monoclinic Ca2InPN4(101) surface (P21, no. 4)
functional: r2SCAN
γ_surf: 0.93 J m⁻²

hexagonal ordered InP0.5As0.5(11-20) surface (P-6m2, no. 187), film 7.7 angstroms in thickness
functional: PBEsol
γ_surf: 0.50 J m⁻²

PaTiN3 (Pnma), (001) surface
functional: r2SCAN
γ_surf: 1.58 J m⁻²

tetragonal CuZnSiPSe2(001) surface (I-42d, no. 122)
functional: r²SCAN+rVV10
remark: may be polar
γ_surf: 1.39 J m⁻²

Na3BrCl2 (P-3m1), (10-12) surface
functional: r2SCAN
γ_surf: 0.18 J m⁻²

B2 MnZn (Pm-3m), (110) surface, ending in MnZn over MnZn
functional: r2SCAN
γ_surf: 1.49 J m⁻²

monoclinic Y2Al3Si2(001) surface (C2/m, no. 12), terminated by half a plane of Al over Al and Y
functional: r2SCAN
γ_surf: 1.16 J m⁻²

ZrFeCo (Imma), (101) surface
functional: r2SCAN
γ_surf: 2.40 J m⁻²

SnGe4Te5 (Immm), (010) surface, ending in SnGe4Te5 over SnGe4Te5
functional: r²SCAN+rVV10
γ_surf: 0.35 J m⁻²

trigonal potassium hexafluoroplumbate(IV) (P-3m1, no. 164), (10-10) surface plane
functional: r2SCAN
remark: perhaps lowered by a distortion
γ_surf: 0.21 J m⁻²

triclinic CaNbO4(011) surface (P-1, no. 2)
functional: r2SCAN
remark: may be polar
γ_surf: 0.88 J m⁻²

orthorhombic SrNiIn4(130) surface (Cmcm, no. 63), nonmagnetic calculation
functional: PBEsol
γ_surf: 0.88 J m⁻²

orthorhombic Y3Sc2InN6(010) surface (Cmmm, no. 65), film 21.3 angstroms in thickness
functional: GAM
remark: doubtful: it includes the strain energy of another functional's geometry
γ_surf: 0.83 J m⁻²

double perovskite Sr2GdRuO6(10-1) surface, terminated by O over O and O
functional: r2SCAN
γ_surf: 1.25 J m⁻²

monoclinic Nb6Mn6ZnGaSi4(010) surface (C2/m, no. 12)
functional: r2SCAN
γ_surf: 2.34 J m⁻²

tetragonal Rh2Co3(101) surface (I4/mmm, no. 139), film 7.7 angstroms in thickness
functional: SevenNet-0 (machine-learned potential)
γ_surf: 2.19 J m⁻²

tetragonal TiRh4Al3(112) surface (P4/mmm, no. 123)
functional: r2SCAN
γ_surf: 1.91 J m⁻²

tetragonal LiCa2NiN2(212) surface (P42/mnm, no. 136)
functional: r2SCAN
remark: may be polar
γ_surf: 1.13 J m⁻²

tetragonal Hf2CuGe2(310) surface (P4/mbm, no. 127)
functional: r2SCAN
γ_surf: 1.43 J m⁻²

rhombohedral La2MgNi9(11-26) surface (R3m, no. 160)
functional: r2SCAN
γ_surf: 1.60 J m⁻²

monoclinic Sc5SbSe5(001) surface (C2/m, no. 12), terminated by half a plane of Se over Sc and Se
functional: r2SCAN
γ_surf: 0.74 J m⁻²

monoclinic Mn2VO5(001) surface (C2/c, no. 15)
functional: r2SCAN
γ_surf: 0.85 J m⁻²

cubic TiTaRe2(311) surface (Fm-3m, no. 225)
functional: r2SCAN
γ_surf: 3.60 J m⁻²

KSrBAs2O8 (Cc), (22-1) surface
functional: r2SCAN
remark: may be polar
γ_surf: 0.74 J m⁻²

tetragonal Pb3SnSe4(110) surface (P4/mmm, no. 123), film 12.1 angstroms in thickness
functional: r2SCAN
γ_surf: 0.12 J m⁻²

trigonal Hf10Ge7(11-21) surface (P-31m, no. 162)
functional: r2SCAN
γ_surf: 1.92 J m⁻²

tetragonal CoGa4Al(100) surface (I4/mcm, no. 140), nonmagnetic calculation
functional: r2SCAN
γ_surf: 1.06 J m⁻²

orthorhombic Sc4Ni2C5(111) surface (Pmm2, no. 25), nonmagnetic calculation
functional: r2SCAN
γ_surf: 1.56 J m⁻²

rhombohedral LiScRh4Ga2(12-38) surface (R-3m, no. 166)
functional: r2SCAN
γ_surf: 1.98 J m⁻²

Ca3WO6 (P21/c), (101) surface
functional: r²SCAN+U
remark: perhaps lowered by a distortion
γ_surf: 1.15 J m⁻²

monoclinic Sm2Au9Al3(100) surface (C2/c, no. 15)
functional: r2SCAN
γ_surf: 1.03 J m⁻²

monoclinic Fe5PdSb4(101) surface (Cm, no. 8)
functional: r2SCAN
γ_surf: 0.44 J m⁻²